MACE-MPA-0 (machine-learned potential) run on Ge2 Hf1 Nb3 Si2 (Pm, No. 6), [001]–[010] shear strain: +3.6% finished: energy relative to the unstrained cell = 8.539 meV/atom, shear stress = 4.616 GPa
SevenNet-l3i5 (machine-learned potential) run on Co6 Ge1 Ni1 (P6̄m2, No. 187), +1.5% (0001) biaxial strain finished: energy relative to the unstrained cell = 5.397 meV/atom, mean in-plane stress, positive in tension = 5.047 GPa
PBEsol run on Ge1 Mg4 Se5 (I4/m, No. 87), +1.5% biaxial strain in (001), no Poisson relaxation finished: energy relative to the unstrained cell = 4.525 meV/atom, mean in-plane stress, positive in tension = 2.250 GPa
MACE-MPA-0 (machine-learned potential) run on Ba3 Cu2 O5 S2 Sc2 (I4/mmm, No. 139), [001] axis strained uniaxially by -2.25% finished: energy relative to the unstrained cell = 1.872 meV/atom, uniaxial stress, positive in tension = -1.559 GPa